LaY₃Au₂ (Pmc2₁) | r2SCAN | elastic modulus c11: 97.0 GPa | elastic modulus c12: 48.3 GPa | elastic modulus c13: 40.0 GPa | elastic modulus c22: 97.2 GPa | elastic modulus c23: 53.5 GPa | elastic modulus c33: 75.7 GPa